DFT results

formula  space group  functional  result
KBiHgBr6  P312, no. 149  r2SCAN+rVV10  magnitude of the Bi quadrupole coupling constant 3.95 MHz; highest nuclear quadrupole resonance frequency of bismuth 0.659 MHz; electric field gradient V_zz at Br -21.6 ×10²¹ V/m²; EFG asymmetry parameter η at the Br site 0.47; magnitude of the Br quadrupole coupling constant 161 MHz; highest nuclear quadrupole resonance frequency of bromine 83.5 MHz
Sr2CaPt7B2  R-3m, no. 166  r2SCAN  magnitude of the Ca quadrupole coupling constant 3.52 MHz; highest nuclear quadrupole resonance frequency of calcium 0.754 MHz; EFG asymmetry parameter η at the B site 0.00
Mg2PtZn6  P-3m1, no. 164  r2SCAN  magnitude of the Zn quadrupole coupling constant 12.1 MHz; highest nuclear quadrupole resonance frequency of zinc 3.26 MHz
Cu2BSe3  Cmc21, no. 36  r2SCAN  magnitude of the B quadrupole coupling constant 0.538 MHz; highest nuclear quadrupole resonance frequency of boron 0.281 MHz
ScNbGe  P4/nmm, no. 129  r2SCAN  magnitude of the Nb quadrupole coupling constant 8.96 MHz; highest nuclear quadrupole resonance frequency of niobium 1.49 MHz; electric field gradient V_zz at Ge -2.51 ×10²¹ V/m²; EFG asymmetry parameter η at the Ge site 0.00; magnitude of the Ge quadrupole coupling constant 11.9 MHz; highest nuclear quadrupole resonance frequency of germanium 1.98 MHz
VCoGa  P-62m, no. 189  r2SCAN  magnitude of the Ga quadrupole coupling constant 32.1 MHz; highest nuclear quadrupole resonance frequency of gallium 16.1 MHz
Zr4SnC2S  P-6m2, no. 187  r2SCAN  magnitude of the S quadrupole coupling constant 4.40 MHz; highest nuclear quadrupole resonance frequency of sulfur 2.20 MHz
Ta2MnAl3  P63/mmc, no. 194  r2SCAN  magnitude of the Mn quadrupole coupling constant 11.3 MHz; highest nuclear quadrupole resonance frequency of manganese 3.30 MHz; electric field gradient V_zz at Al -1.29 ×10²¹ V/m²; EFG asymmetry parameter η at the Al site 0.57; magnitude of the Al quadrupole coupling constant 4.59 MHz; highest nuclear quadrupole resonance frequency of aluminum 1.30 MHz
CrSbTe4  C2/m, no. 12  r2SCAN+rVV10  magnitude of the Sb quadrupole coupling constant 59.3 MHz; highest nuclear quadrupole resonance frequency of antimony 17.8 MHz
SrCuMnS3  P21/m, no. 11  r2SCAN  magnitude of the Cu quadrupole coupling constant 8.69 MHz; highest nuclear quadrupole resonance frequency of copper 4.40 MHz; electric field gradient V_zz at Mn -1.64 ×10²¹ V/m²; EFG asymmetry parameter η at the Mn site 0.80; magnitude of the Mn quadrupole coupling constant 13.1 MHz; highest nuclear quadrupole resonance frequency of manganese 3.57 MHz
ThMgHg  P-62m, no. 189  r2SCAN  magnitude of the Mg quadrupole coupling constant 1.89 MHz; highest nuclear quadrupole resonance frequency of magnesium 0.529 MHz
HfZrNb2  Cmm2, no. 35  r2SCAN  magnitude of the Zr quadrupole coupling constant 22.9 MHz; highest nuclear quadrupole resonance frequency of zirconium 6.86 MHz
Rh3Bi2As2  P21/c  r2SCAN  magnitude of the As quadrupole coupling constant 111 MHz; highest nuclear quadrupole resonance frequency of arsenic 57.9 MHz
ZrAlSi  Cmcm, no. 63  r2SCAN  magnitude of the Al quadrupole coupling constant 4.98 MHz; highest nuclear quadrupole resonance frequency of aluminum 1.49 MHz; electric field gradient V_zz at Si -1.89 ×10²¹ V/m²; EFG asymmetry parameter η at the Si site 0.08